Simulation summary

formula & symmetry & functional & result \\
\hline
TaNa2KO4 & #13 & r²SCAN & volume of the unit cell 226.6 Å³; number of formula units Z 2; volume per atom 14.16 Å³ \\
CaC2-type barium dicarbide & - & GGA-PBEsol & volume of the unit cell 133.4 Å³; number of formula units Z 2 \\
Bi2Te3 & R3m & optB88-vdW & volume of the unit cell (hexagonal axes, Z = 3) 558.2 Å³ \\
mercury(II) sulfide & #154 & GGA-PBE & volume of the unit cell 168.5 Å³; number of formula units Z 3 \\
KSr2AsO & P4/mmm & HSE12s & volume of the unit cell 124.9 Å³; number of formula units Z 1; volume per atom 24.98 Å³ \\
Hf3ZrMo2Si4 & Amm2 & r²SCAN+SOC & volume of the unit cell 334.1 Å³; number of formula units Z 2 \\
WVSi2 & #31 & r²SCAN & volume of the unit cell (16 atoms) 215.8 Å³ \\
Sc3C2 & #12 & GGA-PBEsol & volume of the unit cell 160.7 Å³; number of atoms in the cell 10 \\
WIn8Cd7Cs8F48 & #8 & r²SCAN & volume of the unit cell (Z = 2) 2599 Å³; volume per atom 18.05 Å³ \\
Sn4Au3 & #12 & r²SCAN & volume of the unit cell (Z = 2) 336.4 Å³ \\
GaAlAu2Ge2Se8 & #5 & GGA-PBEsol & volume of the unit cell 674.3 Å³; number of formula units Z 2 \\
Ag2Ni2TiO5 & Pm & r²SCAN+U & volume of the unit cell (20 atoms) 235.8 Å³ \\
TaHf12Sr4TlO32 & #1 & HSE & volume of the unit cell (Z = 1) 628.0 Å³ \\
WZrN2O2 & #12 & GGA-PBEsol & volume of the unit cell (Z = 4) 333.0 Å³ \\
BeGeW2Te6 & #65 & r²SCAN+rVV10 & volume of the unit cell 530.4 Å³; number of formula units Z 2 \\
Co2Cu3Mo & #187 & GGA-PBEsol & volume of the unit cell (6 atoms) 71.76 Å³; volume per atom 11.96 Å³ \\
cubic FeBaO3 & #221 & PET-OMat-S (machine-learned potential) & volume of the unit cell 65.30 Å³; number of atoms in the cell 5; volume per atom 13.06 Å³ \\
Rb2NaP & P63/mmc & GGA-PBEsol & volume of the unit cell 263.7 Å³; number of formula units Z 2; volume per atom 32.97 Å³ \\
HgBaO2 & #152 & MACE-MPA-0 (machine-learned potential) & volume of the unit cell 285.2 Å³; number of formula units Z 3 \\
HgAu2SiSe4 & #121 & BEEF-vdW & volume of the unit cell (Z = 2) 435.6 Å³ \\
Al2BaSe4 & #66 & HSE & volume of the unit cell (Z = 4) 820.4 Å³; volume per atom 29.30 Å³ \\
zinc blende SnGe & - & SevenNet-0 (machine-learned potential) & volume of the unit cell 240.0 Å³; number of formula units Z 4 \\
OsRbF6 & #166 & GGA-PBEsol & volume of the unit cell (hexagonal axes, Z = 3) 405.9 Å³; volume per atom 16.91 Å³ \\
ZrCo2Si2 & #139 & MS2 & volume of the unit cell (10 atoms) 131.5 Å³ \\